Simulation summary

Within r²SCAN, EuAgScS3 (C2/m) is found to have an average Bader volume of Ag of 19.1 Å³, an average Bader volume of Eu of 19.5 Å³, an average Bader volume of Sc of 10.5 Å³ and an average Bader volume of S of 25.9 Å³.

Within r²SCAN, LaZn₂Al₃ (C2/m) is found to have an average Bader volume of La of 23.8 Å³, an average Bader volume of Zn of 22.8 Å³ and an average Bader volume of Al of 15.7 Å³.

Ca₂Pd₃Al₉ (C2/c) was studied in r²SCAN, where its average Bader volume of Ca equals 13.2 Å³, its average Bader volume of Pd equals 32.7 Å³ and its average Bader volume of Al equals 12.8 Å³.

MgMnS₂ (R3m) was studied in r²SCAN, where its average Bader volume of Mg equals 6.3 Å³, its average Bader volume of Mn equals 14.2 Å³ and its average Bader volume of S equals 34.0 Å³.

Within r²SCAN, YRhPd₄ (Cmmm) is found to have an average Bader volume of Y of 15.5 Å³, an average Bader volume of Pd of 17.8 Å³ and an average Bader volume of Rh of 18.1 Å³.

Within r²SCAN, Ca₂LaNi₄Ga₂ (C2/m) is found to have an average Bader volume of Ca of 14.2 Å³, an average Bader volume of La of 23.6 Å³, an average Bader volume of Ni of 18.9 Å³ and an average Bader volume of Ga of 20.4 Å³.

BaInGe (P3m1) was studied in r²SCAN, where its average Bader volume of Ba equals 30.1 Å³, its average Bader volume of In equals 32.1 Å³ and its average Bader volume of Ge equals 33.0 Å³.

Within r²SCAN, MnNi₁₂Sb₃ (P4/mmm) is found to have an average Bader volume of Mn of 10.3 Å³, an average Bader volume of Ni of 11.4 Å³ and an average Bader volume of Sb of 16.1 Å³.

TlIBr₂ (R-3m) was studied in r²SCAN+rVV10, where its average Bader volume of Tl equals 33.1 Å³, its average Bader volume of I equals 51.0 Å³ and its average Bader volume of Br equals 39.7 Å³.

K₃Au₅In (Imma) was studied in r²SCAN, where its average Bader volume of K equals 20.6 Å³, its average Bader volume of Au equals 28.1 Å³ and its average Bader volume of In equals 31.4 Å³.

Fe2N (P-1) was studied in r²SCAN, where its average Bader volume of Fe equals 10.5 Å³ and its average Bader volume of N equals 9.6 Å³.

Within r²SCAN, UCr₂Al₂₀ (Fd-3m) is found to have an average Bader volume of U of 22.5 Å³, an average Bader volume of Cr of 19.2 Å³ and an average Bader volume of Al of 15.3 Å³.

Within r²SCAN, HoCo₆Ge₆ (P6/mmm) is found to have an average Bader volume of Ho of 14.0 Å³, an average Bader volume of Co of 11.5 Å³ and an average Bader volume of Ge of 14.9 Å³.

CrCoNi₃ (P2₁/m) was studied in r²SCAN, where its average Bader volume of Cr equals 10.2 Å³, its average Bader volume of Co equals 10.9 Å³ and its average Bader volume of Ni equals 11.3 Å³.

Within r²SCAN+U, Fe5Ge3O12 (Fdd2) is found to have an average Bader volume of Fe of 9.0 Å³, an average Bader volume of Ge of 7.8 Å³ and an average Bader volume of O of 13.0 Å³.

Within r²SCAN+rVV10, Tl₃Bi₃TiSe₈ (R-3m) is found to have an average Bader volume of Tl of 30.8 Å³, an average Bader volume of Bi of 23.8 Å³, an average Bader volume of Ti of 10.3 Å³ and an average Bader volume of Se of 32.5 Å³.

Within r²SCAN, Ba₃Rh₂O₉ (R-3c) is found to have an average Bader volume of Ba of 22.2 Å³, an average Bader volume of Rh of 9.7 Å³ and an average Bader volume of O of 12.7 Å³.

Within r²SCAN, SmMn6Sn6 (P6/mmm) is found to have an average Bader volume of Sm of 19.5 Å³, an average Bader volume of Mn of 14.6 Å³ and an average Bader volume of Sn of 25.4 Å³.

Rb₃Ge₂Br₇ (P2₁/c) was studied in r²SCAN+rVV10, where its average Bader volume of Rb equals 27.9 Å³, its average Bader volume of Ge equals 20.4 Å³ and its average Bader volume of Br equals 39.1 Å³.

Within r²SCAN+rVV10, CeYGeCl₂ (P3m1) is found to have an average Bader volume of Ce of 21.9 Å³, an average Bader volume of Y of 16.4 Å³, an average Bader volume of Ge of 34.4 Å³ and an average Bader volume of Cl of 32.3 Å³.

Within r²SCAN+rVV10, C6H18Cl2CoN18O4 (P1) is found to have an average Bader volume of Co of 8.9 Å³, an average Bader volume of C of 6.6 Å³, an average Bader volume of O of 15.8 Å³, an average Bader volume of N of 12.5 Å³, an average Bader volume of H of 3.6 Å³ and an average Bader volume of Cl of 19.1 Å³.

Ge₂ON₂ (Cc) was studied in r²SCAN, where its average Bader volume of Ge equals 8.6 Å³, its average Bader volume of O equals 16.6 Å³ and its average Bader volume of N equals 15.8 Å³.

LiPu₂Cl₈ (C2/m) was studied in r²SCAN+rVV10, where its average Bader volume of Li equals 3.7 Å³, its average Bader volume of Pu equals 18.5 Å³ and its average Bader volume of Cl equals 28.2 Å³.

InUCl5 (C2/c) was studied in r²SCAN+U, where its average Bader volume of In equals 32.7 Å³, its average Bader volume of U equals 19.2 Å³ and its average Bader volume of Cl equals 34.8 Å³.